Q: What does vdW-DF2 give for the indium telluride InTe (space group R-3m)?
A: The unit-cell volume (hexagonal axes) is 499.7 Å³ and the number of atoms in the cell is 12.

Q: What does r²SCAN give for intermetallic Ti3TcRh2 (space group P4/mmm)?
A: The unit-cell volume is 88.38 Å³ and the number of formula units Z is 1.

Q: What does PBE+D3(BJ) give for the indium gallium selenide In3GaSe4 (space group P3m1)?
A: The unit-cell volume is 225.6 Å³ and the number of formula units Z is 1.

Q: What does r²SCAN give for intermetallic ZrCu2Zn (space group F-43m)?
A: The unit-cell volume (Z = 4) is 233.9 Å³ and the volume per atom is 14.62 Å³.

Task: estimate the HSE06 result for 9R-BaGeO3.
Answer: unit-cell volume (hexagonal axes, 45 atoms) 584.6 Å³

Task: estimate the r²SCAN result for the iridium tungsten oxide IrWO5 (space group Amm2).
Answer: unit-cell volume (14 atoms) 182.0 Å³

Task: estimate the r²SCAN result for Ru2PdNiSiGe3 (space group Cm).
Answer: unit-cell volume (32 atoms) 462.2 Å³ and volume per atom 14.44 Å³

Task: estimate the BEEF-vdW result for C14 VBe2 (space group P6_3/mmc).
Answer: unit-cell volume (Z = 4) 116.4 Å³

Task: estimate the r²SCAN+rVV10 result for InS (space group R-3m).
Answer: unit-cell volume (hexagonal axes, Z = 6) 317.3 Å³

Q: What does PET-OMat-S (machine-learned potential) give for the iron palladium manganese nitride FePdMn2N (space group P4/mmm)?
A: The unit-cell volume (5 atoms) is 59.86 Å³.

Task: estimate the optPBE-vdW result for Ni8CuAu3 (space group P-6m2).
Answer: unit-cell volume 159.0 Å³, number of atoms in the cell 12 and volume per atom 13.25 Å³

Task: estimate the r²SCAN result for intermetallic Ti2MnNi2Al5 (space group P4/mbm).
Answer: unit-cell volume 287.0 Å³, number of atoms in the cell 20 and volume per atom 14.35 Å³

Task: estimate the LDA result for Mg4P6Sb12S (space group I-43m).
Answer: unit-cell volume 1454 Å³ and number of atoms in the cell 46

Task: estimate the MACE-MPA-0+D3(BJ) (machine-learned potential) result for the cesium rubidium platinum sulfide CsRbPt3S4 (space group Cmmm).
Answer: unit-cell volume 871.0 Å³ and number of atoms in the cell 36

Task: estimate the PBEsol result for the calcium iron nickel silicide CaFeNiSi2 (space group C2).
Answer: unit-cell volume 443.2 Å³ and number of formula units Z 6

Q: What does r²SCAN give for the hafnium titanium arsenide HfTiAs (space group Pnma)?
A: The unit-cell volume is 207.6 Å³ and the number of atoms in the cell is 12.